First-principles data

Hf$_{3}$Zr$_{3}$GeSb$_{2}$ (P$\bar{6}$2m) | r²SCAN | L* value: 80 | a*: -2 | b* value: 20 | CIE 1976 a,b chroma: 20
Rb2Tl2CdF6 (C2/m) | r²SCAN shifted to the HSE06 gap | zero-frequency electronic refractive index: 1.64 | electronic dielectric constant: 2.69 | optical constant n at 589 nm: 1.67 | long-wavelength refractive-index anisotropy: 0.013 | birefringence at a wavelength of 589 nm: 0.013 | Abbe number (ν$_{d}$): 30
Sc3SiTe2 (P-3m1) | r²SCAN | ratio of the two largest principal plasma energies (smaller/larger): 1 | solar absorptance of a flat surface: 59 % | T$_{vis}$ (daylight, 10 nm thick film): 36 % | localised surface plasmon Q factor (−ε$_{1}$/ε$_{2}$) for 633 nm light: 0.00 | reflectance R at λ = 633 nm: 42 % | 633 nm reflectivity contrast between light polarizations: 2 points
CsRbCdF4 (I4mm) | r²SCAN | nearest-neighbour Cd–F distance: 2.20 Å | nearest-neighbour Cs–F distance: 2.84 Å | nearest-neighbour Rb–F distance: 2.89 Å
MgZrPd$_{2}$ (Fm$\bar{3}$m) | r²SCAN | atomic volume: 17 Å3/atom
HfSH$_{2}$ (Pmn2$_{1}$) | HSE06 | lowest Γ-point phonon frequency excluding acoustic modes (imaginary reported as negative): 99.62 cm^-1
Li$_{3}$Nb$_{4}$VO$_{12}$ (P1) | HSE06 | calculated bandgap energy: 0.0 eV
RbNaCdSnCl$_{6}$ (R3) | AM05 | direction-averaged optical dielectric constant: 3.645 | zero-frequency electronic refractive index (directional average): 1.909 | optical anisotropy Δn (n$_{e}$ − n$_{o}$): -0.044
NiAs-type PtBi (P6$_{3}$/mmc) | PBEsol + SOC | electrical resistivity along the a axis at room temperature: 14 uOhm cm | electrical resistivity along the c axis at room temperature: 20 uOhm cm
Al$_{3}$Ti$_{4}$N$_{7}$ (P3m1) | r²SCAN | volumetric mass density: 4.41 g/cm^3 | signed distance to the hull of all other phases (positive above): 117 meV per atom | cohesive energy: 6.19 eV/atom | Fermi-level density of states: 0.24 per eV per atom
Cu$_{3}$Al (P4/mmm) | r²SCAN | number of 3d electrons per copper atom in filled states: 9.8 | centroid of the occupied Cu 3d PDOS (E$_{F}$ = 0): -3.45 eV | number of 3p electrons per aluminum atom in filled states: 2.7 | centroid of the occupied Al 3p PDOS (E$_{F}$ = 0): -4.41 eV
Cd4Bi6O13 (Amm2) | r²SCAN (remark: doubtful) | effective mass of electrons: 0.32 m_e
K$_{2}$Na$_{6}$Bi$_{2}$O$_{4}$Te$_{3}$ (P$\bar{1}$) | HSE06 | calculated bandgap energy: 1.8 eV
BaAlBr$_{6}$ (Fm$\bar{3}$m), at the lattice parameters of CaAlBr$_{6}$ | PBEsol | calculated bandgap energy: 0.0 eV
Ho$_{2}$Zn$_{17}$ (R$\bar{3}$m) | r²SCAN | elastic constant C$_{11}$: 184 GPa | elastic constant C$_{12}$: 59.4 GPa | elastic constant C$_{13}$: 48.3 GPa | elastic constant C$_{33}$: 194 GPa | elastic constant C$_{44}$: 61.4 GPa | elastic constant C$_{14}$: -3.0 GPa
CaMgScIn (F$\bar{4}$3m) | r²SCAN | lowest Γ-point phonon frequency excluding acoustic modes (imaginary reported as negative): 123.7 cm^-1